DFT results

Task: estimate the r2SCAN result for the (011) surface of MgNb2O4 [Pbcm] (ending in half a plane of Nb over 2 O, MgNb, 2 O and Nb).
Answer: outer atoms move out from slab middle (Nb) -0.01 Å

Task: estimate the r2SCAN result for a (011)-oriented surface of B4NbV2 [Immm] (a half layer of Nb termination above V).
Answer: outer atoms move out from slab middle (Nb) -0.09 Å

Task: estimate the r2SCAN result for the (10-10) surface of Ba3Au2 [R-3] (ending in Ba2Au over Au).
Answer: outer atoms move out from slab middle (Ba) -0.06 Å and outer atoms move out from slab middle (Au) -0.47 Å

Task: estimate the r2SCAN result for a (111)-oriented surface of S2Sn [Fd-3m] (a half layer of Sn termination above 4 S).
Answer: outer atoms move out from slab middle (Sn) 0.04 Å

Q: What does r2SCAN give for a (11-20)-oriented surface of SZn [P3m1] (SZn termination above SZn)?
A: The outer atoms move out from slab middle (Zn) is -0.43 Å and the outer atoms move out from slab middle (S) is 0.12 Å.

Task: estimate the r2SCAN+rVV10 result for a (001)-oriented surface of Ba2LiN [P42/nmc] (BaN termination above Ba).
Answer: outer atoms move out from slab middle (N) -0.28 Å and outer atoms move out from slab middle (Ba) -0.11 Å

Q: What does r2SCAN+rVV10 give for the (111) surface of CuSiF6·4H2O [P21/c] (ending in F over 2 H)?
A: The outer atoms move out from slab middle (F) is -0.03 Å.

Q: What does r2SCAN give for the (011) surface of Co5Ga6 [Immm] (ending in Ga over Co and Ga)?
A: The outer atoms move out from slab middle (Ga) is -0.08 Å.

Task: estimate the r2SCAN result for the (100) surface of B2SeS2 [I41md] (ending in B (out of BS) over S (out of BS) and B2Se2S2).
Answer: outer atoms move out from slab middle (B) -0.35 Å

Q: What does r2SCAN give for the (113) surface of Y2IrIn8 [P4/mmm] (ending in 2 In over YIn)?
A: The outer atoms move out from slab middle (In) is 0.18 Å.

Task: estimate the r2SCAN+rVV10 result for the (0001) surface of 1T-HfTe2 [P-3m1] (ending in Te over Hf).
Answer: outer atoms move out from slab middle (Te) 0.01 Å

Task: estimate the r2SCAN result for a (001)-oriented surface of CaS4Sc2 [Pnma] (S termination above CaS).
Answer: outer atoms move out from slab middle (S) 0.02 Å

Q: What does r2SCAN give for the (10-1) surface of Sc6S5 [C2/m] (ending in Sc6S5 over Sc6S5)?
A: The outer atoms move out from slab middle (S) is 0.19 Å.

Task: estimate the r2SCAN result for a (230)-oriented surface of Li3O4Ta [Pmn21] (LiO (out of Li3O4Ta) termination above Li2TaO3 (out of Li3O4Ta) and Li3O4Ta).
Answer: outer atoms move out from slab middle (O) -0.02 Å and outer atoms move out from slab middle (Li) -0.12 Å

Q: What does r2SCAN+rVV10 give for a (210)-oriented surface of As2Ba2S5 [Pca21] (Ba (out of Ba4S2) termination above S, S (out of AsS3), a half layer of S, AsS2 (out of AsS3), AsS2, Ba3S2 (out of Ba4S2) and As)?
A: The outer atoms move out from slab middle (Ba) is -0.23 Å.

Q: What does r2SCAN give for a (10-10)-oriented surface of Ba3C3CoN3 [P63/m] (N termination above Ba)?
A: The outer atoms move out from slab middle (N) is -0.09 Å.

Q: What does r2SCAN give for a (001)-oriented surface of distorted perovskite CaHfS3 (2 S termination above S)?
A: The outer atoms move out from slab middle (S) is -0.03 Å.

Task: estimate the r2SCAN result for the (001) surface of CoSi2 [Cmce] (ending in half a plane of Si over Si).
Answer: outer atoms move out from slab middle (Si) -0.25 Å

Task: estimate the r2SCAN result for a (001)-oriented surface of Ag2La [Imma] (2 Ag termination above La).
Answer: outer atoms move out from slab middle (Ag) -0.06 Å

Q: What does r2SCAN give for a (100)-oriented surface of C5Ca4Ni3 [C2/m] (Ca termination above C)?
A: The outer atoms move out from slab middle (Ca) is -0.33 Å.

Task: estimate the r2SCAN result for the (0001) surface of NaErSe2 [R-3m] (ending in half a plane of Na over Se).
Answer: outer atoms move out from slab middle (Na) -0.47 Å

Q: What does r2SCAN give for a (001)-oriented surface of Cu2F8Zr [I222] (2 F termination above Cu and 2 F)?
A: The outer atoms move out from slab middle (F) is -2.63 Å.

Q: What does r2SCAN give for the (10-11) surface of La2MgGeO6 [R-3] (ending in half a plane of Mg over O)?
A: The outer atoms move out from slab middle (Mg) is -0.35 Å.

Q: What does r2SCAN give for a (001)-oriented surface of C3Er2Mo2 [C2/m] (Mo termination above C)?
A: The outer atoms move out from slab middle (Mo) is -0.15 Å.

Q: What does r2SCAN give for the (110) surface of tetragonal Ruddlesden-Popper Sr3Hf2O7 [I4/mmm] (ending in half a plane of O over Sr3Hf2O3)?
A: The outer atoms move out from slab middle (O) is -0.52 Å.

Q: What does r2SCAN give for the (001) surface of CePdIn4 [Cmcm] (ending in half a plane of CePdIn over In)?
A: The outer atoms move out from slab middle (Ce) is -0.50 Å, the outer atoms move out from slab middle (Pd) is -0.70 Å and the outer atoms move out from slab middle (In) is -0.01 Å.

Task: estimate the r2SCAN result for the (0001) surface of C40 TaGe2 [P6422] (ending in TaGe2 over TaGe2).
Answer: outer atoms move out from slab middle (Ta) -0.13 Å and outer atoms move out from slab middle (Ge) 0.23 Å

Q: What does r2SCAN+rVV10 give for a (001)-oriented surface of AsGeTe2 [Pmmm] (a half layer of GeTe termination above AsTe)?
A: The outer atoms move out from slab middle (Ge) is -0.20 Å and the outer atoms move out from slab middle (Te) is -0.11 Å.

Q: What does r2SCAN+rVV10 give for the (010) surface of Ba3Si2As4 [C2/c] (ending in Ba over Ba and 2 As)?
A: The outer atoms move out from slab middle (Ba) is -0.15 Å.

Q: What does r2SCAN+rVV10 give for a (011)-oriented surface of BaSe3Te [Pnma] (a half layer of Te termination above Se)?
A: The outer atoms move out from slab middle (Te) is -0.27 Å.

Task: estimate the r2SCAN result for a (101)-oriented surface of Ga2O6Sr3 [I4/mmm] (GaO termination above O).
Answer: outer atoms move out from slab middle (Ga) -0.16 Å and outer atoms move out from slab middle (O) 0.09 Å

Task: estimate the r2SCAN result for a (10-1)-oriented surface of Gd2O7Si2 [P21/c] (O termination above O, O and O).
Answer: outer atoms move out from slab middle (O) 0.04 Å